Calculated properties

Sn7C in No. 25 by DFT-LDA → volume of the conventional unit cell 220.9 Å³, number of formula units Z 1
Pd2Si3 in P63/mmc by GGA-PBEsol → volume of the conventional unit cell (10 atoms) 155.6 Å³
GdCuAl4 in Cmcm by r2SCAN meta-GGA → volume of the conventional unit cell 421.0 Å³, number of atoms in the cell 24, volume per atom 17.54 Å³
K2TlNbO4 in No. 121 by r2SCAN meta-GGA → volume of the conventional unit cell (16 atoms) 321.8 Å³
TiRu3C2N2 in No. 139 by GGA-PBEsol → volume of the conventional unit cell 153.9 Å³, number of formula units Z 2, volume per atom 9.622 Å³
TiV3O8 in No. 10 by GGA-PBEsol → volume of the conventional unit cell 118.1 Å³, number of atoms in the cell 12
Ba2SmInTe5 in No. 36 by SCAN → volume of the conventional unit cell (36 atoms) 1344 Å³
RhCu3Ag in No. 8 by GGA-PBEsol → volume of the conventional unit cell 129.3 Å³, number of atoms in the cell 10
HfFe6Ge4Si2 in P6/mmm by PET-OMat-S (machine-learned potential) → volume of the conventional unit cell 169.9 Å³, number of atoms in the cell 13
GdAgGa2Al in No. 119 by PBEsol+U → volume of the conventional unit cell (10 atoms) 187.4 Å³, volume per atom 18.74 Å³
Y2O3 in Pccn by r2SCAN meta-GGA → volume of the conventional unit cell (Z = 4) 294.4 Å³
Ag2CdSnSSe3 in No. 39 by r2SCAN meta-GGA → volume of the conventional unit cell 873.1 Å³, number of formula units Z 4
Ti3WO8 in No. 12 by r²SCAN+rVV10 → volume of the conventional unit cell (48 atoms) 505.0 Å³
ZrP2 in No. 191 by DFT-LDA → volume of the conventional unit cell 46.82 Å³, number of formula units Z 1, volume per atom 15.61 Å³
Sc2Zr3N4 in No. 12 by r2SCAN meta-GGA → volume of the conventional unit cell (18 atoms) 237.4 Å³
CaSnSeO6 in No. 149 by r2SCAN meta-GGA → volume of the conventional unit cell (9 atoms) 113.5 Å³, volume per atom 12.61 Å³
LaAu6Ga4 in No. 187 by r2SCAN meta-GGA → volume of the conventional unit cell 205.6 Å³, number of atoms in the cell 11
NbSi6C5Ge2 in No. 160 by PET-OMAD-S (machine-learned potential) → volume of the conventional unit cell (hexagonal axes, 42 atoms) 559.7 Å³
Hf2Ge2TeSe in No. 99 by r²SCAN+rVV10 → volume of the conventional unit cell 123.5 Å³, number of formula units Z 1
ScLiO2 in No. 194 by SCAN → volume of the conventional unit cell (8 atoms) 100.1 Å³
Pt3Se6S2 in P1 by GGA-PBEsol → volume of the conventional unit cell 211.3 Å³, number of atoms in the cell 11
Rb2Sr3O4 in No. 164 by r²SCAN+U → volume of the conventional unit cell (Z = 1) 197.2 Å³
Ag2ZnIn2Se4S in No. 8 by GGA-PBEsol → volume of the conventional unit cell (20 atoms) 509.7 Å³
Na2CaHfTe4 in P2/m by GGA-PBEsol → volume of the conventional unit cell (8 atoms) 236.8 Å³
Fe7(BF4)2F18 in No. 2 by r²SCAN+U → volume of the conventional unit cell (35 atoms) 445.9 Å³
Ir2Al5 in No. 66 by r2SCAN meta-GGA → volume of the conventional unit cell (Z = 4) 418.0 Å³
MoPO5 in No. 15 by r2SCAN meta-GGA → volume of the conventional unit cell (28 atoms) 345.4 Å³, volume per atom 12.34 Å³
Al5PAs3Sb in No. 44 by BLYP → volume of the conventional unit cell (20 atoms) 503.5 Å³
AgAu2 in Cmcm by r2SCAN meta-GGA → volume of the conventional unit cell 209.0 Å³, number of atoms in the cell 12
Ti2NiPtGe2 in Pm by r2SCAN meta-GGA → volume of the conventional unit cell 388.8 Å³, number of atoms in the cell 24, volume per atom 16.20 Å³
Au2ZnSnSe3S in No. 8 by r2SCAN meta-GGA → volume of the conventional unit cell (Z = 2) 401.7 Å³, volume per atom 25.10 Å³
TiCoNiAl3 in No. 139 by MACE-MPA-0 (machine-learned potential) → volume of the conventional unit cell (24 atoms) 317.5 Å³